Gd2S3-type Sc2O3 by r2SCAN -> isochoric specific heat at 298 K 0.688 J/(g K)
tetragonal Pm3Ag2 (space group P4/mmm, no. 123) by r2SCAN -> formation energy -0.23 eV/atom
ZnO by Boltzmann equation in the hybrid HSE06 -> share of the lattice thermal conductivity that is tunnelling between modes at 300 K by the Boltzmann equation in HSE06 0.16 %, ratio of the lattice thermal conductivity in HSE06 at 300 K in the best direction to that in the worst 1.05, lattice thermal conductivity in HSE06 at 300 K in the worst direction 55.77 W/(m K), mean width of the phonons, as a share of their frequency, in HSE06 at 300 K 0.9 %, mean lattice thermal conductivity at 300 K by the Boltzmann equation in HSE06 56.70 W/(m K); vs measured: thermal conductivity = 60 W/(m K) (ceramic, 298 K, 0.5% porosity)
1T-TiSe2 (space group P-3m1, no. 164), Re substituting for Ti, with 11.1% rhenium by PBEsol -> density of states within about 0.4 eV of the Fermi level 0.453 states/eV per atom, spin polarisation near the Fermi level -0.72 %
orthorhombic Co5NiAl6 (space group Cmmm, no. 65) by r2SCAN -> states at the Fermi level 0.23 per eV per atom
hexagonal Ga5Si (space group P-62m, no. 189) by PBEsol -> volume 17.2 Å³/atom
monoclinic CrF2 (space group P21/c, no. 14) by r2SCAN+SOC -> magnetic anisotropy constant 0.89 MJ/m³, magnetic anisotropy energy 0.22 meV per magnetic atom, magnetic anisotropy field 1.9 T, magnetic hardness parameter 0.89, bound on the energy product 282 kJ/m³, spin magnetisation 1.19 T
orthorhombic ordered Mg0.5Cd0.5Te (space group Pmn21, no. 31) by r2SCAN+rVV10 -> gap slope with pressure 89.9 meV/GPa, calculated gap slope with log volume -3.62 eV, calculated least direct gap slope with log volume -3.62 eV, hydrostatic bulk modulus 40.3 GPa
VMoC (space group C2/m) by r2SCAN -> density 7.52 g/cm³, energy above competing phases 115 meV/atom, cohesive energy 6.28 eV/atom, states at Fermi level 0.56 per eV per atom
monoclinic Cs2Ac2ZrSe6 (space group C2/m, no. 12), Cs vacancy defect, growth conditions giving the lowest defect formation energy by r2SCAN+rVV10 with HSE06 band edges (remark: further charges may be stable) -> formation energy with Fermi level in mid gap 0.72 eV
monoclinic Cs2Ag2USe4 (space group C2/m, no. 12) by r2SCAN+rVV10 -> calculated band gap 0.68 eV
Sr5O(PO4)3 (space group P63/m) by r2SCAN (remark: without LO-TO splitting) -> highest zone-center phonon frequency 1096 cm-1